Calculated properties

ZrV2Te6 (space group C2/m), atomically thin sheet, 1-layer-thick film by PBEsol+DMFT (remark: doubtful: the cells may differ in a second way, such as a distortion that only some of them made, so their differences needn't come from the stated change) -> γ 72.000 mJ/(mol K²)
glassy SiO2-MgO-Al2O3 (molar ratio 55:39.2:5.8) by r²SCAN+rVV10 (remark: a learned potential made the glass) -> lattice vibrational entropy at 300 K 1.76 k_B per atom, vibrational zero-point energy 93.7 meV/atom
SrNi2Si3 (space group Cmcm) by r2SCAN -> E_hull 47 meV/atom, cohesion energy 4.68 eV atom⁻¹, electronic density of states at the Fermi level N(EF) 0.20 per eV per atom, bare electronic specific heat coefficient γ 2.82 mJ/(mol K²), theoretical density 5.25 g/cm3
RaCrAsO (space group P4/nmm) by r²SCAN+rVV10 -> E_hull 393 meV/atom, cohesion energy 4.09 eV atom⁻¹, electronic density of states at the Fermi level N(EF) 0.60 per eV per atom, bare electronic specific heat coefficient γ 5.64 mJ/(mol K²), theoretical density 6.31 g/cm3, spin-orbit-corrected formation energy per atom -1.260 eV atom⁻¹
Ti3PtN (space group I4/mcm) by r2SCAN -> E_hull 0.0 meV/atom, cohesion energy 6.26 eV atom⁻¹, electronic density of states at the Fermi level N(EF) 0.48 per eV per atom, bare electronic specific heat coefficient γ 5.70 mJ/(mol K²), theoretical density 8.61 g/cm3, spin-orbit-corrected formation energy per atom -1.360 eV atom⁻¹
RhCu (space group P4/nmm) by r2SCAN -> E_hull 35 meV/atom, cohesion energy 4.63 eV atom⁻¹, electronic density of states at the Fermi level N(EF) 0.88 per eV per atom, bare electronic specific heat coefficient γ 4.14 mJ/(mol K²), theoretical density 10.87 g/cm3
monoclinic palladium diselenide (PdSe2) by r2SCAN -> Cv(50 K) 24.0 J/(mol K), Cv(100 K) 50.4 J/(mol K), Cv(200 K) 66.9 J/(mol K), Cv(298 K) 71.1 J/(mol K), Cv(600 K) 73.8 J/(mol K), Cv(1000 K) 74.4 J/(mol K)
CsRb2CrCl8 (space group P2/m) by r²SCAN+U+rVV10 -> E_hull 87 meV/atom, electronic density of states at the Fermi level N(EF) 0.52 per eV per atom, bare electronic specific heat coefficient γ 14.9 mJ/(mol K²), theoretical density 3.19 g/cm3
BaRhBiSb (space group Cmcm) by r²SCAN+rVV10 -> E_hull 5 meV/atom, cohesion energy 4.17 eV atom⁻¹, electronic density of states at the Fermi level N(EF) 0.36 per eV per atom, bare electronic specific heat coefficient γ 3.36 mJ/(mol K²), theoretical density 8.41 g/cm3, spin-orbit-corrected formation energy per atom -0.816 eV atom⁻¹
Sc3RuGe3 (space group C2/m) by r2SCAN -> E_hull 32 meV/atom, cohesion energy 5.13 eV atom⁻¹, electronic density of states at the Fermi level N(EF) 0.41 per eV per atom, bare electronic specific heat coefficient γ 6.72 mJ/(mol K²), theoretical density 5.86 g/cm3
CaYPt4Sn2 (space group P-6m2) by r2SCAN -> E_hull 45 meV/atom, cohesion energy 5.38 eV atom⁻¹, electronic density of states at the Fermi level N(EF) 0.49 per eV per atom, bare electronic specific heat coefficient γ 9.28 mJ/(mol K²), theoretical density 11.73 g/cm3, spin-orbit-corrected formation energy per atom -0.914 eV atom⁻¹
BaZn2Ga (space group R-3m) by r2SCAN -> E_hull 101 meV/atom, cohesion energy 2.23 eV atom⁻¹, electronic density of states at the Fermi level N(EF) 0.66 per eV per atom, bare electronic specific heat coefficient γ 6.24 mJ/(mol K²), theoretical density 5.70 g/cm3
Ta6Cr5Mn (space group Immm) by r2SCAN -> E_hull 74 meV/atom, cohesion energy 5.65 eV atom⁻¹, electronic density of states at the Fermi level N(EF) 0.74 per eV per atom, bare electronic specific heat coefficient γ 21.0 mJ/(mol K²), theoretical density 13.15 g/cm3, spin-orbit-corrected formation energy per atom 0.036 eV atom⁻¹
Zr3Ni2Ge4 (space group C2/m) by r2SCAN -> E_hull 78 meV/atom, cohesion energy 5.36 eV atom⁻¹, electronic density of states at the Fermi level N(EF) 0.48 per eV per atom, bare electronic specific heat coefficient γ 10.26 mJ/(mol K²), theoretical density 7.65 g/cm3
Au7In3 with Pb on 2 of 18 In sites by r2SCAN (remark: it fails the test of stability) -> relative volume of formation -4.03 %, enthalpy of formation -0.1495 eV/atom, energy relative to competing phases 0.0077 eV/atom
La2RuP (space group Amm2) by r2SCAN -> E_hull 118 meV/atom, cohesion energy 5.30 eV atom⁻¹, electronic density of states at the Fermi level N(EF) 0.72 per eV per atom, bare electronic specific heat coefficient γ 6.84 mJ/(mol K²), theoretical density 7.08 g/cm3
Ir2GaAl (space group P4/mmm) by PET-OMAD-S (machine-learned potential) -> lowest optical phonon frequency at Γ (imaginary shown as negative) 92.54 cm^-1, linear CTE α_avg (300 K) 9.516 ×10⁻⁶ K⁻¹, average Grüneisen parameter at 300 K 2.269, Cp(300 K) 94.20 J/(mol K), S_298.15 126.68 J/(mol K)
alpha-MgH2 (space group P42/mnm) by PET-OMAD-S (machine-learned potential) -> lowest optical phonon frequency at Γ (imaginary shown as negative) 176.8 cm^-1, linear CTE α_avg (300 K) 7.065 ×10⁻⁶ K⁻¹, α⊥c(300 K) 5.196 ×10⁻⁶ K⁻¹, CTE ∥ c at 300 K 10.80 ×10⁻⁶ K⁻¹, average Grüneisen parameter at 300 K 0.559, Cp(300 K) 36.00 J/(mol K) [expt.: heat capacity = 35.4 J/(mol K) (single crystal, 298 K)]
SmNbB4 (space group P6/mmm) by r²SCAN, harmonic, at constant volume -> harmonic heat capacity CV at 298 K (r2SCAN) 99.0 J/(mol K)
LaAu2AlSn (space group P4/nmm) by r2SCAN -> E_hull 0.0 meV/atom, cohesion energy 4.30 eV atom⁻¹, electronic density of states at the Fermi level N(EF) 0.36 per eV per atom, bare electronic specific heat coefficient γ 4.25 mJ/(mol K²), theoretical density 10.01 g/cm3, spin-orbit-corrected formation energy per atom -0.795 eV atom⁻¹
Na2LiMnAs2 (space group Ibam) by r2SCAN -> E_hull 24 meV/atom, cohesion energy 2.76 eV atom⁻¹, electronic density of states at the Fermi level N(EF) 0.22 per eV per atom, bare electronic specific heat coefficient γ 3.12 mJ/(mol K²), theoretical density 3.44 g/cm3
ScZr2Ti3N6 (space group C2/m) by r2SCAN -> E_hull 48 meV/atom, cohesion energy 6.80 eV atom⁻¹, electronic density of states at the Fermi level N(EF) 0.36 per eV per atom, bare electronic specific heat coefficient γ 10.2 mJ/(mol K²), theoretical density 5.92 g/cm3
FeNi2HgN (space group P4/mmm), in the FeNi2ZnN lattice by PBEsol+DMFT -> γ 44.265 mJ/(mol K²)
MoCrN (space group P4/nmm), in the NbCrN lattice by PBEsol+DMFT -> γ 5.391 mJ/(mol K²)
Ni3Sn2 with Bi on 1 of 8 Sn sites by r2SCAN -> relative volume of formation -15.38 %, enthalpy of formation -0.2116 eV/atom, energy relative to competing phases 0.0209 eV/atom
Fe4O3F5 (space group Cmcm) by r²SCAN+U -> 50 K vibrational entropy 11 J/(mol K), 100 K vibrational entropy 54 J/(mol K), 200 K vibrational entropy 160 J/(mol K), 298 K vibrational entropy 250 J/(mol K), 600 K vibrational entropy 436 J/(mol K), 1000 K vibrational entropy 583 J/(mol K)
glassy Ta2O5-HfO2-GeO2 (molar ratio 25.8:41.5:32.7) by r²SCAN+rVV10 (remark: a learned potential made the glass) -> lattice vibrational entropy at 300 K 2.39 k_B per atom, vibrational zero-point energy 72.6 meV/atom
Cs4GaAlBi4 (space group P2_1/m), element: Cs by r²SCAN, harmonic, at constant volume -> harmonic heat capacity CV at 298 K (r2SCAN) 244 J/(mol K)
Sr2HgGe (space group Fm-3m) by PET-OMAD-S (machine-learned potential) -> lowest optical phonon frequency at Γ (imaginary shown as negative) 54.41 cm^-1, linear CTE α_avg (300 K) 20.84 ×10⁻⁶ K⁻¹, average Grüneisen parameter at 300 K 1.567, Cp(300 K) 101.08 J/(mol K), S_298.15 199.88 J/(mol K)
HfCoBe (space group Pnma) by r²SCAN, harmonic -> phonon entropy at 298 K calculated with r2SCAN 80.4 J/(mol K), r2SCAN wavenumber of the highest optical mode at Γ excluding the non-analytical term 549 cm^-1, wavenumber of the largest imaginary mode at the r²SCAN level (written as negative, 0 if absent) 0 cm^-1, lowest zone-center optical phonon frequency from r2SCAN (imaginary modes shown as negative) 87 cm^-1, r2SCAN phonon frequency averaged over all modes 261 cm^-1, zero-point energy (ZPE) calculated with r2SCAN 48.6 meV/atom
Sr2SnSbSe5 (space group Cmc2_1) by r²SCAN+rVV10 -> E_hull 69 meV/atom, cohesion energy 3.83 eV atom⁻¹, electronic density of states at the Fermi level N(EF) 0.17 per eV per atom, bare electronic specific heat coefficient γ 3.69 mJ/(mol K²), theoretical density 5.28 g/cm3, spin-orbit-corrected formation energy per atom -1.201 eV atom⁻¹
Sc3TiC2Se2 (space group P3m1) by r2SCAN -> E_hull 98 meV/atom, cohesion energy 5.94 eV atom⁻¹, electronic density of states at the Fermi level N(EF) 0.35 per eV per atom, bare electronic specific heat coefficient γ 6.64 mJ/(mol K²), theoretical density 4.87 g/cm3